According to SevenNet-0 (machine-learned potential), HfTi2SiO8 in Imm2 has a volume of the unit cell (24 atoms) of 251.5 Å³ and a volume per atom of 10.48 Å³.